- Cu3SbTe4 (P-43m): DFT (PBEsol) ΔHf -0.02 eV per atom
- RuV3 (Immm): r2SCAN meta-GGA wavelength of the reflectance dip 480 nm, minimum reflectance of the dip 57 %
- amorphous Hf0.42Ti0.35La0.18Si0.05O1.91: r²SCAN+rVV10 (remark: a learned potential made the glass) harmonic heat capacity at 500 K 0.433 kJ/(kg K), harmonic heat capacity at 600 K 0.448 kJ/(kg K)
- CsSb2F7 (C2/c): r2SCAN meta-GGA average Bader volume per Cs atom 35.0 Å^3, average Bader volume per Sb atom 19.7 Å^3, average Bader volume per F atom 15.5 Å^3